Calculated properties

Compound; Symmetry; Theory; Unit cell volume [Å³]; Number of formula units Z; Volume per atom [Å³]
Ca2Pt2Hg; Immm; HSE06; 225.4; 2; 22.54